Q: What does r2SCAN+U give for KLi2NpBr6 [#146]?
A: The calculated least direct gap is 2.87 eV and the calculated band gap with spin-orbit coupling is 2.81 eV.

Q: What does r²SCAN give for monoclinic Cd3TeO6?
A: The electron density of states mass is 0.21 m_e, the effective density of conduction states at 300 K is 2.5e+18 per cm³, the distance to the next conduction band is 3.10 eV, the hole mass is 3.2 m_e, the hole density of states mass is 6.4 m_e and the effective density of valence states at 300 K is 4e+20 per cm³.

Q: What does r2SCAN+rVV10 give for Cu2CdSnSeS3(001) [#8] (remark: may be polar)?
A: The surface energy is 1.1 J/m2.

Q: What does rVV10 give for YFe2CoC [#123] (remark: doubtful: the result may owe much to the strain of another method's geometry)?
A: The magnetic moment is 0.4 μB/atom.

Q: What does PBEsol0+SOC give for GeHfO4 [P21/c]?
A: The calculated smallest direct gap is 5.106 eV.

Task: estimate the r²SCAN result for LiSi2B [#137].
Answer: shear modulus 92.7 GPa, Young's modulus 216 GPa, Poisson ratio 0.17, density 2.39 g/cm³, hydrostatic bulk modulus 109 GPa and universal anisotropy index 0.11

Q: What does r²SCAN give for TiCoCuIn [#216]?
A: The shear modulus is 68.6 GPa, the Young's modulus is 176 GPa, the Poisson ratio is 0.29, the density is 8.11 g/cm³, the hydrostatic bulk modulus is 137 GPa and the universal anisotropy index is 1.0.

Q: What does HSE06 + spin-orbit coupling give for the Al0.3125Ga0.6875As/GaAs interface on a (001) Al0.9375Ga0.0625As substrate?
A: The electron barrier from the first layer into the second is -0.232 eV, the hole barrier from the first layer into the second is -0.187 eV, the calculated first layer's gap is 1.691 eV and the calculated second layer's gap is 1.271 eV.

Task: estimate the r2SCAN with HSE06 band edges result for NbGa3 on a F-terminated diamond(100) substrate (remark: this method failed its lab check).
Answer: electron barrier 1.51 eV and hole barrier 3.79 eV

Q: What does r²SCAN give for Ti2CrPt [P4/mmm]?
A: The colour CIELAB (L*) is 78, the colour CIELAB (a*) is 2, the colour CIELAB (b*) is -1 and the colour CIELAB (C*) is 2.

Q: What does r2SCAN with HSE06 band edges give for a Sb-on-Se substitution in cubic FeSe2?
A: The unpaired electrons (charge 0) is 1 and the unpaired electrons (charge -1) is 0.00.

Q: What does r²SCAN give for Na2LiLu3Rh3Sb3 [#44]?
A: The transverse speed of sound in a polycrystal is 2.296 km/s and the elastic Debye temperature is 288.6 K.